Simulation summary

A Mg$_{Ti}$ center in ordered Zr$_{0.5}$Ti$_{0.5}$Fe (P4/mmm, #123) (site fraction 1/8) was studied in DFT (r2SCAN), where its lattice constant a equals 3.057 Å, its lattice constant c equals 6.100 Å, its mean distance from the doped site to its 8 nearest neighbours equals 2.661 Å and its change in volume per atom equals 0.305 %.